Simulation summary

crystal & symmetry & functional & result \\
\hline
Ca₂NiCuH₆ & Fm-3m & DFT (r2SCAN) & cell volume 356.4 Å³; number of formula units Z 4 \\
Sr₂Ta₂O₇ & C2/m & MACE-MPA-0 (machine-learned potential) & cell volume 403.3 Å³; number of formula units Z 2; volume per atom 18.33 Å³ \\
RbHS & Cmcm & DFT (r2SCAN) & cell volume 311.5 Å³; number of formula units Z 4 \\
demicheleite-(Br) (BiSBr) & Pnma & SCAN & cell volume (Z = 4) 339.6 Å³ \\
Na3Ag & Pmmn & DFT (r2SCAN) & cell volume (8 atoms) 213.5 Å³ \\
CdZn4Se2Te3 & R3m & hybrid DFT (HSE06) & cell volume (hexagonal axes, 30 atoms) 834.4 Å³ \\
NbN & P-62m & HISS & cell volume 66.90 Å³; number of atoms in the cell 6; volume per atom 11.15 Å³ \\
RbKPdBr4 & Pmmm & DFT (LDA) & cell volume (Z = 1) 221.8 Å³ \\
NiAl₃V₄O₁₆ & P1 & r2SCAN+U & cell volume (72 atoms) 853.2 Å³ \\
BaSiO₃ & P2₁2₁2₁ & DFT (r2SCAN) & cell volume 321.6 Å³; number of atoms in the cell 20 \\
ZnWO4 & P2/c & CHGNet 0.3.0 (machine-learned potential) & cell volume (12 atoms) 138.8 Å³; volume per atom 11.56 Å³ \\
RbKSn2Bi2 & P3m1 & hybrid DFT (HSE06) & cell volume 240.9 Å³; number of atoms in the cell 6 \\
Zr₂Mo₂Si & P-1 & DFT (r2SCAN) & cell volume (80 atoms) 1439 Å³ \\
KNaBeI₄ & P2₁/m & r2SCAN+rVV10 & cell volume (Z = 2) 497.4 Å³ \\
W₂MoO₉ & Cmmm & DFT-PBE & cell volume (Z = 2) 368.9 Å³; volume per atom 15.37 Å³ \\
Y2Bi12PtRuO24 & P-1 & DFT (r2SCAN) & cell volume 671.2 Å³; number of formula units Z 1 \\